{"compound": "Y2FeAu", "space_group": "P4/mmm", "method": "MVS", "remark": "doubtful; other calculations of this phase find no net moment", "total magnetic moment [μB per formula unit]": 1.94}